DFT results

r2SCAN+rVV10 predicts that cubic americium antimonide (Fm-3m) has a C11 of 133 GPa, a C12 of 8.1 GPa and a C44 of 11.1 GPa.

r²SCAN predicts that tetragonal Y2TaPt9 (P4/mmm) has a C11 of 304 GPa, a C12 of 169 GPa, a C13 of 163 GPa, a C33 of 297 GPa, a C44 of 109 GPa and a C66 of 115 GPa.

r²SCAN gives MnPd4Pt4 (I4/mmm) a C11 of 328 GPa, a C12 of 118 GPa, a C13 of 178 GPa, a C33 of 260 GPa, a C44 of 95.9 GPa and a C66 of 39.4 GPa.

r2SCAN+rVV10 gives defect chalcopyrite CdAl2Te4 (I-4) a C11 of 48.4 GPa, a C12 of 21.0 GPa, a C13 of 27.9 GPa, a C33 of 48.1 GPa, a C44 of 26.8 GPa and a C66 of 22.7 GPa.